Within DFT-r2SCAN, Ag-substituted NiIn (4 of 12 Ni sites) (remark: it fails the test of stability) is found to have a relative formation volume of -4.09 %, a heat of formation (ΔH_form) of -0.1335 eV/atom and a ΔE vs. competing phases of 0.0522 eV/atom.